Task: estimate the r²SCAN result for the strontium germanide Sr3Ge4 (Cmcm).
Answer: mean atomic volume 28.7 Å³ per atom

Task: estimate the r²SCAN result for CaYCuTeS2 (Cmcm).
Answer: ΔE_hull 65 meV atom⁻¹, cohesive energy (E_coh) 4.73 eV/atom, density 4.34 g/cm^3 and SOC-corrected formation energy -1.685 eV/atom

Q: What does r²SCAN give for CaB2C6 (P6/mmm)?
A: The G is 82 GPa and the E-modulus is 206 GPa.

Task: estimate the r²SCAN+rVV10 result for Cs3Th2PuSe6 (C2/m).
Answer: volume magnetization μ0M 0.19 T and Fermi-level spin polarization 32 %

Q: What does HSE06+SOC give for holes in Cs6OCl4 (R-3c) (remark: The holes are so heavy that they may hop rather than move in bands, which the calculation assumes)?
A: The S (600 K, doping 1e+18 cm⁻³) is 817 μV K⁻¹, the S (600 K, doping 1e+19 cm⁻³) is 618 μV K⁻¹, the S (600 K, doping 1e+20 cm⁻³) is 419 μV K⁻¹ and the S (600 K, doping 1e+21 cm⁻³) is 216 μV K⁻¹.

Q: What does LDA give for 1T-SnSe2 (remark: doubtful: it includes the strain energy of another functional's geometry)?
A: The energy relative to the P21/c phase is -119.5 meV atom⁻¹.

Task: estimate the r²SCAN result for ScZr4 (I4/m).
Answer: number of electrons outside the atoms per formula unit 0.03

Task: estimate the r²SCAN result for CaTaN2 (R-3m).
Answer: minimum Ta–N interatomic distance 2.17 Å and minimum Ca–N interatomic distance 2.42 Å

Q: What does r²SCAN give for TaNiRhPd (Pmmm)?
A: The bulk resistivity times mean free path along the axis where the product is largest is 40.0 ×10⁻¹⁶ Ω m².

Task: estimate the PET-MAD-S 1.6 (machine-learned potential) result for V2ZrTaW4Si4 (Amm2).
Answer: bulk modulus B0 209 GPa

Experimentally, MgAl2O4 (Fd-3m) has a formation enthalpy of -549.5 kcal/mol (spinel, 298.15 K, activity-corrected Al-Mg melt equilibrium) and a cohesive energy of 6.101 eV per atom.
Task: estimate the the RPA on formation and cohesion (on r²SCAN's orbitals) result for normal spinel MgAl2O4.
Answer: RPA energy of formation ΔEf -3.36 eV/atom and RPA cohesive energy 5.88 eV/atom

Q: What does r²SCAN+rVV10 give for K3GdAt6 (C2)?
A: The EFG Vzz (Gd) is 1.98 ×10²¹ V/m², the (Vxx − Vyy)/Vzz at the Gd site is 0.81, the magnitude of the Gd quadrupole coupling constant is 60.9 MHz and the highest zero-field quadrupole resonance frequency of the Gd nuclei is 33.6 MHz.